First-principles data

- tetragonal yttrium digermanate, temperature: 300: Boltzmann equation in r²SCAN ⟨Γ/ω⟩ (phonon BTE, r2SCAN, 300 K) 1.92 %, wave-like tunneling fraction of the lattice thermal conductivity at room temperature from the Boltzmann transport equation with r2SCAN 14.25 %